Q: What does r²SCAN give for the magnesium thorium uranium oxide MgThUO₆ (space group #163)?
A: The Th quadrupolar coupling magnitude is 731 MHz, the highest NQR transition frequency for Th is 219 MHz, the U-site V_zz is 23.7 ×10²¹ V/m², the electric field gradient asymmetry η at the uranium nucleus is 0.00, the O-site V_zz is -1.34 ×10²¹ V/m² and the electric field gradient asymmetry η at the oxygen nucleus is 0.81.

Q: What does HSE06 give for the potassium cerium hafnium sulfide K₃Ce₃HfS₈ (space group #166)?
A: The theoretical energy gap is 2.69 eV.